DFT results

Q: What does r2SCAN+rVV10 give for RuBaSi (Cmcm, #63)?
A: The L* value is 65, the redness (a*) is -3, the colour coordinate b* is -4 and the CIE 1976 a,b chroma is 5.